Calculated properties

According to r2SCAN+U, Co3NiLa4O12 (No. 2) (at 600 K) has a κ_L of 2.1 W/m·K, a k_L (no isotope scattering) of 2.1 W/m·K, a phonon thermal conductivity for a grain size of 100 nm of 1.9 W/m·K, a phonon thermal diffusivity D_ph of 0.63 mm²/s, a volumetric heat capacity at constant volume of 3.40 MJ/(m³ K) and an anharmonic phonon linewidth as a percentage of phonon frequency (weighted by heat capacity) of 5.8.
At the HSE06 + spin-orbit coupling level, In2GeSe (No. 122) shows an intrinsic a-axis thermopower at room temperature of -617 uV/K, an intrinsic a-axis thermopower at 600 K of -282 uV/K, an intrinsic a-axis thermopower at 900 K of -180 uV/K, a Seebeck coefficient S_c of the undoped material at room temperature of -612 uV/K, a Seebeck coefficient S_c of the undoped material at 600 K of -280 uV/K and a Seebeck coefficient S_c of the undoped material at 900 K of -176 uV/K.
At the DFT (r2SCAN) level, RuLaCa2Ba (No. 123) shows a 5d-projected local density of states at the Fermi level per eV per barium atom of 0.79, a 3d-projected local density of states at the Fermi level per eV per calcium atom of 0.27, a 5d-projected local density of states at the Fermi level per eV per lanthanum atom of 0.77, a 4f-projected local density of states at the Fermi level per eV per lanthanum atom of 0.084 and a 4d-projected local density of states at the Fermi level per eV per ruthenium atom of 0.40.
According to r2SCAN+rVV10, C2H8Li2N8O8 (No. 15) has an electron occupation of the 1s subshell per hydrogen atom of 0.4 and a centroid of the occupied H 1s PDOS (E_VBM = 0) of -7.44 eV.
At the DFT (r2SCAN) level, PdCu2SiS4 (No. 121) shows a small-sphere absorption in water over the 400–700 nm range of 8.1 μm²/μm³ and a small-sphere absorption in water over the 700–1350 nm range of 20 μm²/μm³.
At the r2SCAN shifted to the HSE06 gap level, Al2GeSe (No. 122) shows a static refractive index n(0) of 2.99, a high-frequency relative permittivity of 8.96, a n(589 nm) of 3.45, a static electronic birefringence of 0.045, a double refraction for 589 nm light of 0.106 and a direct optical absorption onset E_onset at 1 μm⁻¹ of 2.38 eV.
According to r2SCAN+rVV10, KSrVSe4 (P21/m) has a mean atoms-in-molecules (AIM) charge on K of 0.83 e, a mean atoms-in-molecules (AIM) charge on Sr of 1.52 e, a mean atoms-in-molecules (AIM) charge on V of 1.42 e and a mean atoms-in-molecules (AIM) charge on Se of -0.95 e.
At the DFT (r2SCAN) level, In4IrLa (No. 63) shows a resistivity–mean free path product along the worst axis of 34.8 ×10⁻¹⁶ Ω m².
At the DFT-PBEsol level, GaCoFeMn (No. 119) (3 + 3 superlattice) (remark: doubtful) shows an atomic volume of 11.4 Å³/atom.
At the MN12-L level, AlGa6LaN8 (No. 111) shows a theoretical band-gap energy of 1.28 eV.
At the LAK level, NbVO5 (Cc) (remark: doubtful) shows a CBM effective mass of 2.02 m0.
At the r2SCAN+SOC level, KLi2F3 (Immm) shows a theoretical band-gap energy of 8.21 eV.
According to DFT (r2SCAN), Mg3Cs2F8 (No. 12) has an E above hull of 46 meV/atom, a cohesive energy per atom of 4.57 eV atom⁻¹ and a mass per unit volume of 3.69 g cm⁻³.
According to DFT (r2SCAN), AlAg3La2 (No. 69) has a DOS(E_F) of 0.80 per eV per atom.
According to DFT (r2SCAN), Ni7Fe2 (No. 189) has an optical dielectric constant (real part, 633 nm) of -10 and an optical dielectric constant (imaginary part, 633 nm) of 28.
At the r2SCAN + spin-orbit coupling level, SrLi2Se2 (No. 164) shows a Δ_SO of 0.39 eV, a valence-band spin splitting Δ_v of 0.00 meV, a VB spin-splitting coefficient α of 0.00 eV Å, a spin splitting Δ_CB of 0.00 meV and a k-linear conduction-band spin-splitting coefficient of 0.00 eV Å.
According to r2SCAN with HSE06 band edges, amorphous Al2O3 covered by largely disordered BeNi, interfacial oxygen 4.5 nm⁻² (remark: a learned potential made the glass; doubtful) has a φ_Bp of 3.604 eV.
At the r2SCAN+rVV10 level, Cs3AuH4 (Imm2) shows a valence-band separation E_v1 − E_v2 of 0.05 eV.
At the DFT (r2SCAN) level, the Ru 3d photoelectron line of B2 AlRu (No. 221) (reference: ruthenium, in space group 194) shows an E_B referred to the Fermi level of 278.81 eV, a shift in binding energy of -1.19 eV, an initial-state term of the binding energy shift ΔE_B of -1.36 eV and a core-level shift due to final-state effects of 0.16 eV.
At the r2SCAN+D3(BJ) level, WLuMgCaO6 (No. 8) shows an atomic volume of 12.1 Å³/atom.
According to r2SCAN+rVV10, Bi5Ba8Se (No. 82) has a bulk modulus K of 28 GPa.
At the r2SCAN+rVV10 level, C14H11BrO2S (P21) shows a C44 of 7.2 GPa, a C55 of 2.4 GPa, a C66 of 6.8 GPa, a C15 of 0.1 GPa, a C25 of 0.3 GPa and a C35 of 2.0 GPa.
According to r2SCAN+rVV10, a Zr(0001) coating on matlockite-structured BiOCl(001) has a separation between the metal and substrate slabs of 1.77 angstrom.
According to DFT (r2SCAN), AlCuMn (No. 129) has an electron occupation of the 3d subshell per manganese atom of 5.7, a mean energy of the filled manganese 3d states measured from the Fermi level of -2.90 eV, an electron occupation of the 3d subshell per copper atom of 9.7, a mean energy of the filled copper 3d states measured from the Fermi level of -3.66 eV, an electron occupation of the 3p subshell per aluminum atom of 2.7 and a mean energy of the filled aluminum 3p states measured from the Fermi level of -4.01 eV.